DFT results

Task: estimate the r2SCAN+U result for Sr2NiMoO6 (I4/m).
Answer: net magnetic moment 0.00 μB per atom

Q: What does r2SCAN+rVV10 give for Cu₂BeSiTe₄ (I-42m)?
A: The net magnetic moment is 0.00 μB per atom.

Task: estimate the r2SCAN result for Ta2Fe5GaB2 (P4/mbm).
Answer: net magnetic moment 0.12 μB per atom

Task: estimate the r2SCAN+rVV10 result for Rb₃La₂PuSe₆ (C2/m).
Answer: net magnetic moment 0.42 μB per atom

Task: estimate the PBEsol result for galaxite (MnAl₂O₄) (remark: in its own antiferromagnetic order).
Answer: net magnetic moment 0.00 μB per atom

Q: What does r2SCAN give for Ba3AgRu2O9 (P-3m1)?
A: The net magnetic moment is 0.00 μB per atom.

Q: What does r2SCAN+U+rVV10 give for VH₂Cl₆ (C2)?
A: The net magnetic moment is 0.11 μB per atom.

Task: estimate the r2SCAN result for Mn2PtSb6 (P-31m).
Answer: net magnetic moment 0.00 μB per atom

Task: estimate the r2SCAN result for VRh₆Sn (P4/mmm).
Answer: net magnetic moment 0.00 μB per atom

Task: estimate the r2SCAN result for Mg₄Si (R-3m).
Answer: net magnetic moment 0.00 μB per atom

Q: What does r2SCAN give for MnFeIrSn (Pmmm)?
A: The net magnetic moment is 1.62 μB per atom.

Task: estimate the r2SCAN+U result for CaFe₂TeO₆ (Cmc2₁).
Answer: net magnetic moment 0.00 μB per atom

Q: What does SCAN give for Ag₂TaSbO₆ (C2/c)?
A: The net magnetic moment is 0.00 μB per atom.

Q: What does r2SCAN give for KDy₂AlO₅ (I4/mcm) (remark: 4f moments left out)?
A: The net magnetic moment is 0.00 μB per atom.

Task: estimate the PBEsol result for La2Mn2O5 (Pbam) (+3% shear strain between [001] and [010]).
Answer: net magnetic moment 0.80 μB per atom

Q: What does r2SCAN give for NiTi₃S₆ (R-3)?
A: The net magnetic moment is 0.03 μB per atom.